Computed values

We ran mBEEF on thortveitite (Sc2Si2O7) in C2/m (+1.5% biaxial strain in the (100) plane) and found that its calculated lowest direct bandgap is 4.895 eV.
We ran r2SCAN+rVV10 on NaPbYBr6 in P-31c and found that its mh* (ab plane) is 0.77 m0 and its hole effective mass along [001] is 0.79 m0.
We ran HSE06 hybrid DFT on SrCa2WN4 in Pmn21 and found that its high-frequency dielectric constant is 4.41, its real part of the refractive index is 2.10, its optical anisotropy Δn is 0.033, its optical reflectivity at photon energies below Eg is 0.126 and its αel is 17.8 Å³ per formula unit.
We ran r2SCAN + SOC on electron carriers in CsC4O3N2H4I in P-1, no. 2 (remark: The electrons are so heavy that they may hop rather than move in bands, which the calculation assumes) and found that its Seebeck coefficient at 600 K and a carrier concentration of 1e+18 cm⁻³ is -738 μV/K, its Seebeck coefficient at 600 K and a carrier concentration of 1e+19 cm⁻³ is -539 μV/K, its Seebeck coefficient at 600 K and a carrier concentration of 1e+20 cm⁻³ is -340 μV/K and its Seebeck coefficient at 600 K and a carrier concentration of 1e+21 cm⁻³ is -136 μV/K.
We ran PET-OMAD-S (machine-learned potential) on Cd6SSe5 in C2/m, no. 12 and found that its E_f is -0.48 eV/atom.
We ran r2SCAN+U on Cu3MnO6 in P21/c, no. 14 and found that its shear modulus is 68.6 GPa, its modulus of elasticity is 180 GPa, its transverse contraction ratio is 0.31, its D_calc is 5.90 g/cc, its bulk modulus is 148 GPa and its AU is 0.82.
We ran HSE06 hybrid DFT on a substitutional C impurity complexed with Li at an interstitial site in diamond cubic Si and found that its binding energy (p-type limit, EF = Ev, > 0 is attractive) is -0.19 eV, its binding energy (EF = Ev + Eg/2, > 0 is attractive) is -0.19 eV, its binding energy (n-type limit, EF = Ec, > 0 is attractive) is -0.19 eV and its binding energy (neutral defects, > 0 is attractive) is -0.19 eV.
When Li2PbThTe4 in P2/m, no. 10 is calculated with r2SCAN+rVV10, the avg. Bader charge (Li) is 0.91 e, the avg. Bader charge (Pb) is 0.77 e, the avg. Bader charge (Th) is 2.04 e and the avg. Bader charge (Te) is -1.16 e.